DFT results

compound & symmetry & method & result \\
\hline
triclinic C6H6ClO2PSn & P-1 & r2SCAN+rVV10 & Cl 3p orbital occupancy per atom 5.5; Cl 3p-band center vs. VBM (occupied states) -1.85 eV \\
orthorhombic calcium indium phosphide Ca3InP3 & Pnma & r2SCAN & average on-site IFC (Ca) 74 N/m; average on-site IFC (In) 135 N/m; average on-site IFC (P) 106 N/m \\
orthorhombic Fe7Ni5 intermetallic & Cmmm & phonons alone in PBEsol, with the spins held in order, at 300 K & electronic mean free path ℓ (300 K, phonon scattering only) 45.8 nm; phonon contribution to the electrical resistivity at 300 K 4.16 μΩ·cm \\
TiPt2O6 & P-31m & PET-OMat-S (machine-learned potential) & incompressibility 200 GPa \\